Calculated properties

Li2PtIn in F-43m | DFT (r2SCAN) | calculated band gap: 0.00 eV
MoRuCo in P63/mmc, on the lattice of TaRuCo | DFT (PBEsol) | largest on-site spin moment: 0.000 μ_B